crystal & space group & system & functional & Λ$_{median}$ of heat-carrying phonons [nm] & median v$_{g}$ of heat-carrying phonons [km s⁻¹] & median τ of heat-carrying phonons [ps] \\
\hline
triclinic CaVP$_{2}$O$_{7}$ & P$\bar{1}$ & at 600 kelvin & r2SCAN+U & 3.4 & 3.1 & 1.1 \\
monoclinic LiAlB$_{2}$O$_{5}$ & C2/c & at 300 kelvin & r2SCAN meta-GGA & 20 & 3.0 & 5.6 \\
D03 Ta$_{3}$W & - & at 300 kelvin & r2SCAN meta-GGA & 84 & 2.0 & 35 \\
orthorhombic MnSc$_{2}$TeO$_{8}$ & Cmmm & at 600 kelvin & r2SCAN+U & 21 & 3.9 & 5.2 \\
tetragonal CdZnS$_{2}$ & P$\bar{4}$m2 & at 300 kelvin & r2SCAN meta-GGA & 170 & 2.2 & 74 \\
ScNbCo2Bi2 & Pmn21 & at 600 K & r2SCAN meta-GGA & 32 & 2.3 & 12 \\
pyrite-type PtP$_{2}$ & Pa$\bar{3}$ & at 300 kelvin & r2SCAN meta-GGA & 250 & 3.2 & 81 \\
cubic Ba$_{2}$SrSeO$_{6}$ & Fm$\bar{3}$m & at 600 kelvin & r2SCAN meta-GGA & 2.3 & 2.4 & 1.4 \\
triclinic NiTa$_{2}$Te$_{2}$O$_{10}$ & P$\bar{1}$ & at 300 kelvin & r2SCAN+U & 29 & 2.6 & 11 \\
orthorhombic RbMn$_{2}$Cl$_{5}$ & Cmcm & at 300 kelvin & r2SCAN+U+rVV10 & 14 & 2.0 & 4.6 \\
rhombohedral LaLuO$_{3}$ & R$\bar{3}$ & at 600 kelvin & r2SCAN meta-GGA & 28 & 2.4 & 9.5 \\
tetragonal Tl$_{2}$CdGeTe$_{4}$ & I$\bar{4}$2m & at 300 kelvin & r2SCAN+rVV10 & 2.8 & 1.1 & 2.8 \\
monoclinic ScVO$_{4}$ & P2/c & at 300 kelvin & r2SCAN meta-GGA & 2.6 & 3.7 & 0.73 \\
triclinic SrCa$_{2}$CuF$_{8}$ & P$\bar{1}$ & at 300 kelvin & r2SCAN meta-GGA & 6.7 & 2.6 & 2.3 \\
orthorhombic Sr$_{5}$Sn$_{2}$As$_{6}$ & Pbam & at 300 kelvin & r2SCAN+rVV10 & 23 & 2.1 & 11 \\
orthorhombic BaSrMnSe$_{3}$ & Pnma & at 300 kelvin & r2SCAN+rVV10 & 13 & 1.8 & 7.3 \\